| Crystal | Space group | Theory | Tuned short-range exact-exchange mixing parameter [%] | Spatial spread of the Wannier orbital on which the hybrid functional is tuned [Å²] |
|---|---|---|---|---|
| Cu2BeGeTe4 | I-4 | an optimally tuned hybrid (PBE-based) | 29.6 | 3.12 |
| ZrSn2O4 | I4/mmm | an optimally tuned hybrid (PBE-based) | 30.4 | 2.67 |